Calculated properties

[r²SCAN+rVV10] Sc3SBr7 (P3m1): principal EFG component Vzz at the Sc site = -0.57 ×10²¹ V/m², electric field gradient asymmetry η at the scandium nucleus = 0.32, abs(CQ) for Sc = 3.04 MHz, highest pure quadrupole resonance frequency of scandium = 0.645 MHz, principal EFG component Vzz at the S site = -0.23 ×10²¹ V/m², electric field gradient asymmetry η at the sulfur nucleus = 0.00
[r²SCAN+rVV10] NaMnPaSe4 (Imma): abs(CQ) for Mn = 15.0 MHz, highest pure quadrupole resonance frequency of manganese = 4.18 MHz
[DFT (PBEsol)] Mg2RuIn (P63/mmc): mean atomic volume = 19.1 Å³ per atom
[r²SCAN+U] K3PuF6 (P21/c): average Bader volume per K atom = 20.2 Å3, average Bader volume per Pu atom = 19.3 Å3, average Bader volume per F atom = 18.6 Å3
[r2SCAN meta-GGA] Nb4Fe2N (Fd-3m): incompressibility = 211 GPa
[SevenNet-l3i5 (machine-learned potential)] RbAuSe2 (P4/mbm): polycrystalline shear modulus in the Voigt-Reuss-Hill approximation = 5.27 GPa, E_VRH = 14.32 GPa, C11 = 17.50 GPa, C12 = 14.29 GPa, C13 = 11.95 GPa, C33 = 53.34 GPa
[PET-OMat-S (machine-learned potential)] LaCuSi (P63/mmc), -4.5% uniaxial strain along [11-20]: softest optical mode frequency at q = 0 (negative if unstable) = 73.49 cm^-1
[r2SCAN meta-GGA] Pr2Co15Al2 (R-3m): modulus of rigidity = 52.4 GPa, Young's modulus of elasticity = 140 GPa, negative ratio of transverse to axial strain = 0.34, density ρ = 8.02 g/cc, B = 145 GPa, universal anisotropy index A^U = 0.73
[r²SCAN+rVV10] Cs8O3Cl2 (C2/m): electron effective mass at 27° from c* = 0.50 m₀, electron effective mass perpendicular to that direction = 0.46 m₀
[r²SCAN+U] Cr(PO4)(OH) (P-1): degree of transport spin polarisation = 100 %
[r2SCAN meta-GGA] Sr4SbAsO (I4mm): density ρ = 4.55 g/cc, energy relative to competing phases = -3 meV per atom, cohesive energy (E_coh) = 4.05 eV per atom
[r2SCAN meta-GGA] BaZn2O3 (Immm): incompressibility = 128 GPa
[r²SCAN+rVV10 and r²SCAN] cinnabar (HgS) (P3221): dominant Raman mode frequency = 256 cm^-1, percentage share of the strongest Raman line in the spectrum's area = 68, differential Raman cross section per unit volume of the strongest line = 9600 ×10⁻⁹ per cm per sr, Raman scattering efficiency integrated over the whole spectrum = 14000 ×10⁻⁹ per cm per sr, average electronic permittivity εel = 7.65 [experimental value: electronic permittivity = 6.25 (α, in the basal plane)]
[r2SCAN meta-GGA] BaLa2FeS5 (I4/mcm): energy above the hull (EAH) = 1 meV per atom, cohesive energy (E_coh) = 5.35 eV per atom, density ρ = 4.83 g/cc
[r²SCAN+rVV10 with HSE06 band edges] aluminum(111) coating on Zr-terminated orthorhombic perovskite-structured strontium zirconate (101): barrier height ΦBn = 1.37 eV
[DFT (PBEsol)] Ba2CuAg3O4 (C2/m), under biaxial strain of -1.2% in the (001) plane: hole conductivity effective mass (directional harmonic mean) = 0.682 m₀, elastic strain energy = 1.677 meV per atom, mean in-plane stress (negative in compression) = -1.165 GPa
[PET-OMAD-S (machine-learned potential)] CuAl3Sb2Te2 (P-4m2) (remark: without LO-TO splitting): maximum zone-center phonon frequency (no LO-TO splitting) = 343 cm^-1
[r2SCAN meta-GGA] SrMgNiH4 (P213) (remark: signs depend on the cell's orientation): ionic Pockels coefficient r41 = -1.41 pm/V
[r²SCAN+rVV10] KBaAsS3 (P21/c): CBM effective mass = 1.90 m₀
[r2SCAN meta-GGA] Sm2Zn(SO4)2(TeO3)2 (P-1), at 300 K: phonon frequency at which cumulative κ_lat reaches 50% of the total = 40 cm^-1
[r2SCAN meta-GGA] Sr2MgAu7 (P-4m2): resistivity–mean free path product along the worst axis = 20.3 ×10⁻¹⁶ Ω m²
[r²SCAN+rVV10 with HSE06 band edges] Cm ScAl3N4(010) [wurtzite (11-20)] covered by P-4m2 InGaP2(100) [zincblende (110)]: valence band offset (InGaP2 relative to ScAl3N4) = 1.64 eV, conduction band offset (InGaP2 relative to ScAl3N4) = -1.61 eV
[r²SCAN with HSE06 band edges] Ag2SeO3 (P21/c), Cd-for-Ag substitution (Cd_Ag), 4e site (0.23, 0.08, 0.13), in equilibrium with the decomposition products of the host: defect formation energy ΔHD,q (q = +1, EF = EV) = -0.93 eV, defect formation energy ΔHD,q (q = 0, EF = EV) = 2.20 eV, defect formation energy ΔHD,q (q = -1, EF = EV) = 4.67 eV
[r2SCAN meta-GGA] CuSe2 (Pa-3): relative increase in electrical resistivity with temperature at room temperature = 0.35 % per K, ρ(77 K) = 11 μΩ cm, electrical resistivity ρ at room temperature of a 8 nm wire oriented along the most favourable of the three axes = 68 μΩ cm, current-weighted MFP at room temperature = 3.3 nm, transport relaxation time τtr (Drude model, 300 K) = 6.2 fs, κe (Wiedemann–Franz, 300 K) = 13 W/(m K)
[DFT (PBEsol)] MgScHf2N (P4/mmm): E_f = -0.77 eV per atom
[full matrix elements in PBEsol, on HSE06's bands] Ba3Ag2S4 (C2/m): electron mobility calculated with full electron–phonon matrix elements = 72 cm² V⁻¹ s⁻¹, hole mobility μh (full matrix elements) = 8 cm² V⁻¹ s⁻¹
[r2SCAN meta-GGA] Ca6Mg2O (Fm-3m): Re εr at 633 nm wavelength = -6.5, imaginary part of the dielectric function at 633 nm = 8.6
[r²SCAN+SOC] Cu3PSe3S (Cm), electrons (remark: The undoped crystal's own electrons and holes change the coefficient by 10 μV/K or more up to 10¹⁸ per cm³ at 600 K and up to 10¹⁹ at 900 K, and the second set's often at heavier doping and lower temperature too. Those values hang on the gap, and on giving electrons and holes the same relaxation time. r2SCAN usually makes a gap too narrow. HSE06 gives these bands a gap of 1.10 eV): thermoelectric power (TEP) at room temperature with doping of 1e+18 per cubic centimetre = -394 uV/K, thermoelectric power (TEP) at room temperature with doping of 1e+19 per cubic centimetre = -210 uV/K, thermoelectric power (TEP) at room temperature with doping of 1e+20 per cubic centimetre = -94 uV/K, thermoelectric power (TEP) at room temperature with doping of 1e+21 per cubic centimetre = -37 uV/K
[r²SCAN+rVV10] Sr5TeSe4 (I4/m): C16 = 11.6 GPa
[PET-OMat-S (machine-learned potential)] Hf4IrAu (P4/mmm), +3% strain along [001], no Poisson relaxation: elastic strain energy = 9.718 meV per atom, stress along the uniaxial loading direction (positive for tension) = 5.149 GPa
[r2SCAN meta-GGA] η-Ti3NiAl2N: DOS(EF) = 0.30 per eV per atom
[PBEsol+SOC] ThHg2 (P63/mmc): plasma energy ħω_p = 2.0 eV, RMS Fermi speed = 0.31 ×10⁶ m/s, total density of states at EF (spin up + spin down) = 0.41 per eV per atom, electron–phonon coupling constant λ = 0.27, electron–phonon transport coupling constant λtr = 0.30, phonon energy at 50% of the integrated transport EPC strength λtr = 8.7 meV